orthorhombic Ag1 Mg1 Se2 Tl1 [Cmme] by r2SCAN with spin–orbit coupling → spin splitting of the valence band 0.00 meV, valence-band spin-splitting strength αv 0.00 eV Å, spin splitting of the conduction band 0.00 meV, coefficient α of the linear-in-k spin splitting in the conduction band 0.00 eV Å
orthorhombic Al4 Cu3 Rh1 [Cmmm] by HSE (remark: doubtful: it includes the strain energy of another functional's geometry) → E_f -0.52 eV atom⁻¹
monoclinic Bi4 Cr1 Te7 [C2/m], (010)-plane biaxial strain: +0.8% by GGA-PBEsol → lattice parameter along the a axis 14.14 Å, lattice constant b 4.286 Å, lattice parameter c 13.16 Å, crystallographic density Dx 7.662 g cm⁻³, mean NN distance 2.935 Å, shortest Te–neighbor distance in the first coordination shell 2.705 Å
cubic Sn1 Ti3 [Pm-3m] by HSE → average DOS within approximately ±0.2 eV of the Fermi level 0.759 states/eV per atom, mean carrier speed at the Fermi energy 2.595 10⁵ m/s
scacchite (MnCl2) by r²SCAN → average volume per atom 23.8 Å3/atom
Hf2AlC MAX phase [P63/mmc] by r²SCAN → lowest zone-centre optic mode frequency (negative when imaginary) 54.37 1/cm
TaCu4Zn5 [P4/mmm] by r²SCAN → maximum ρλ over the transport axes 19.8 ×10⁻¹⁶ Ω m²
monoclinic Co2 Ni1 Ru1 [Cm], (010)-plane biaxial strain: +4.5% by GGA-PBEsol → longest Co–X distance (X = first-shell neighbor) 2.638 Å, strain component in the direction normal to (010) -2.344 %
tetragonal Ga5 Pt1 [I4/mcm] by r²SCAN → average volume per atom 17.1 Å3/atom
tetragonal As1 Mg1 Pd4 Pt1 [P4/mmm] by r²SCAN → single-crystal elastic constant C11 221 GPa, single-crystal elastic constant C12 137 GPa, single-crystal elastic constant C13 124 GPa, single-crystal elastic constant C33 233 GPa, single-crystal elastic constant C44 70.7 GPa, single-crystal elastic constant C66 84.3 GPa
beta-LaSc3(BO3)4, evaluated at temperature T = 300 K by r²SCAN → lattice thermal conductivity along the a axis 2.9 W/m-K, κL along b 2.9 W/m-K, phonon thermal conductivity parallel to c 2.7 W/m-K; vs measured: LaSc3(BO3)4 (monoclinic, C2/c): thermal conductivity = 3.2 W/(m K) (single crystal, 300 K, undoped)
tetragonal BaNi2As2 [I4/mmm] by r²SCAN → wavelength of the dip in reflectivity 400 nm, reflectivity at the dip wavelength 27 %
tetragonal O5 Tl4 U1 [I4/m] by r²SCAN → E_hull (compound itself excluded from the hull) -9 meV per atom
rhombohedral Ag2 Ca4 Ga1 Zn1 [R-3m] by r²SCAN → Ag-site Vzz -0.45 ×10²¹ V/m², η of the EFG at Ag 0.00, Zn-site Vzz -0.88 ×10²¹ V/m², η of the EFG at Zn 0.00, abs(CQ) for Zn 2.61 MHz, highest zero-field quadrupole resonance frequency of the Zn nuclei 0.782 MHz
rhombohedral C3 Fe6 N2 [R-3m] by PBEsol+DMFT → largest screened d-shell local moment in the paramagnetic phase 0.566 μB, maximum equal-time d-shell moment 1.931 μB, m*/m_band 1.617
hexagonal N1 Sc1 Sn1 Ti1 [P63mc] by r²SCAN → phonon-limited in-plane resistivity ρab at 300 K 15.41 μΩ cm, phonon contribution to the c-axis resistivity at 300 K 51.66 μΩ cm, electron-phonon mass enhancement parameter λ 0.372, electron mean free path λ (300 K) 6.818 nm
hexagonal C2 Mn3 Zn1 [P63/mmc], FM spin arrangement by r²SCAN (remark: doubtful) → Hill-averaged shear modulus GH 99.19 GPa, isotropic Young's modulus in the Voigt–Reuss–Hill (VRH) scheme 247.2 GPa, stiffness matrix element C11 299.1 GPa, stiffness matrix element C12 88.66 GPa, stiffness matrix element C13 98.80 GPa, stiffness matrix element C33 289.4 GPa
a-Zr–Si–O (16.7 at.% Zr, 16.7 at.% Si and 66.7 at.% O), silicon-site antimony, site-averaged by HSE (remark: this method missed its lab check; a learned potential made the glass) → vertical CTL (+1 → 0) vs. VBM 5.07 eV, vertical charge transition level below the CBM, charge +1 to 0 0.49 eV, vertical CTL (0 → +1) vs. VBM 1.07 eV, vertical charge transition level below the CBM, charge 0 to +1 4.50 eV, vertical CTL (0 → -1) vs. VBM 4.20 eV, vertical charge transition level below the CBM, charge 0 to -1 1.37 eV
monoclinic C12H16N2 [P21/c] by HSE → calculated Eg (direct) 7.00 eV, calculated SOC-corrected band gap 6.98 eV
hexagonal P1 Rb3 [P63/mmc] by MACE-MPA-0 (machine-learned potential) → average volume per atom 41.0 Å3/atom
monoclinic As1 Bi1 Ni1 [P21/c] by r²SCAN → reflectivity (450 nm) 62 %, reflectivity (550 nm) 61 %, reflectivity (633 nm) 61 %, reflectivity (650 nm) 61 %
orthorhombic Ni5 Pd1 [Cmmm] by GGA-PBEsol → average DOS within approximately ±0.2 eV of the Fermi level 1.628 states/eV per atom, spin polarisation of the electronic states near the Fermi level -80.73 %, Hill-averaged shear modulus GH 98.69 GPa, isotropic Young's modulus in the Voigt–Reuss–Hill (VRH) scheme 257.9 GPa, maximum site-projected spin moment 0.710 μB, νH 0.307
ZnGaAlTe4 [I-4], at 600 K by r2SCAN+rVV10 → frequency below which phonons contribute 50% of κL in 100 nm grains 40 1/cm, frequency below which phonons contribute 90% of κL in 100 nm grains 78 1/cm
NaBa4Sb3O12 [Im-3m] by r2SCAN with spin–orbit coupling → SO split-off energy 0.019 eV, spin splitting of the valence band 0.00 meV, valence-band spin-splitting strength αv 0.00 eV Å, spin splitting of the conduction band 0.00 meV, coefficient α of the linear-in-k spin splitting in the conduction band 0.00 eV Å
monoclinic Br1 H2 O6 Rb1 Se2 Zn1 [P2/c] by r²SCAN → shortest H–O distance 1.00 Å, shortest Se–O distance 1.68 Å, shortest Zn–O distance 2.02 Å, shortest Zn–Br distance 2.45 Å, shortest Rb–O distance 2.98 Å
triclinic C15H12N4O4S [P-1] by r2SCAN+rVV10 → splitting of the top two valence bands 0.01 eV
tetragonal Co1 Ni2 V3 [P4/mmm] by r²SCAN → V 3d partial density of states at the Fermi level per eV per V atom 1.19, Co 3d partial density of states at the Fermi level per eV per Co atom 0.63, Ni 3d partial density of states at the Fermi level per eV per Ni atom 0.51
Rb2KYF6 [P21/c] by r2SCAN with spin–orbit coupling → spin splitting of the valence band 0.00 meV, valence-band spin-splitting strength αv 0.00 eV Å, spin splitting of the conduction band 0.00 meV, coefficient α of the linear-in-k spin splitting in the conduction band 0.00 eV Å
monoclinic B1 F2 K1 O1 [P21/c], boron-site beryllium, at (0.08, 0.15, 0.18), Wyckoff 4e, for the growth condition that minimizes the defect's E_f by r2SCAN with HSE06 band edges → E_form (EF at midgap) 0.54 eV
monoclinic Cl12 Mn5 Na1 [C2/m] by r2SCAN+U+rVV10 → electron m* (∥ a) 2.6 m₀, conduction-band effective mass along b 6.5 m₀
triclinic Ag1 Nb1 S4 [P1] by r²SCAN → energy above the convex hull 71 meV per atom, E_coh per atom 4.12 eV atom⁻¹, crystallographic density Dx 3.91 g cm⁻³
SrRhAl4Si2 [P4/mmm] by r²SCAN → Sr-site Vzz 2.93 ×10²¹ V/m², η of the EFG at Sr 0.00, abs(CQ) for Sr 21.6 MHz, highest zero-field quadrupole resonance frequency of the Sr nuclei 3.60 MHz, Rh-site Vzz -4.37 ×10²¹ V/m², η of the EFG at Rh 0.00